First-principles data

AM05 gives Bi<sub>2</sub>Ag (space group #166) a cell volume (hexagonal axes, 9 atoms) of 236.9 Å³.
MEAM (force field) gives Cu<sub>2</sub>Co (space group #164) a cell volume (3 atoms) of 34.95 Å³.
r2SCAN predicts that PtF<sub>2</sub> (space group #136) (remark: doubtful: a missing or small moment may come from starting with too little spin, or none) has a cell volume (6 atoms) of 83.73 Å³ and a volume per atom of 13.96 Å³.
PBEsol gives RuLa<sub>3</sub>Mg (space group #221) a cell volume of 162.5 Å³, a number of formula units Z of 1 and a volume per atom of 32.51 Å³.
HSE06 gives Ag<sub>3</sub>Au<sub>2</sub> (space group #12) a cell volume (Z = 2) of 176.0 Å³.
SevenNet-l3i5 (machine-learned potential) gives BiIn<sub>2</sub>F (space group #129) a cell volume of 221.1 Å³ and a number of formula units Z of 2.
HSE06 gives Li<sub>2</sub>Au<sub>2</sub>La (space group #139) a cell volume of 214.3 Å³ and a number of formula units Z of 2.
PBEsol predicts that W2Mo4AlGa (space group P1) has a cell volume of 359.0 Å³, a number of formula units Z of 3 and a volume per atom of 14.96 Å³.
r2SCAN gives RbBr2F (space group P4/mmm) a cell volume (4 atoms) of 120.0 Å³.
r2SCAN predicts that ThTlF<sub>5</sub> (space group #11) has a cell volume of 239.0 Å³ and a number of atoms in the cell of 14.
r2SCAN predicts that GaMo (space group #221) has a cell volume of 29.78 Å³, a number of atoms in the cell of 2 and a volume per atom of 14.89 Å³.
BLYP predicts that Sn<sub>2</sub>Ir (space group #225) has a cell volume of 285.3 Å³ and a number of formula units Z of 4.
PET-OMat-S (machine-learned potential) gives NiAs-type MnSe a cell volume (Z = 2) of 76.49 Å³.
LDA predicts that Bi<sub>2</sub>Ca<sub>2</sub>Sr (space group #164) has a cell volume (Z = 1) of 177.4 Å³ and a volume per atom of 35.47 Å³.
r2SCAN predicts that WC-type MoN (space group P-6m2) has a cell volume of 20.23 Å³ and a number of formula units Z of 1.
LDA gives hcp Cd a cell volume (2 atoms) of 38.91 Å³ and a volume per atom of 19.46 Å³.